Q: What does r2SCAN give for a neutral missing O atom (V_O) in Sn3(PO4)F3 (R3, rhombohedral) (site 9b at 0.09 0.94 0.94, O-rich)?
A: The defect formation energy (no ionic relaxation) is 4.97 eV and the ΔM_tot is 0.0 μB.

Q: What does r2SCAN give for a neutral missing Al atom (V_Al) in ZnAlAsSe (R3m, rhombohedral) (Al-rich)?
A: The defect formation energy (no ionic relaxation) is 4.78 eV.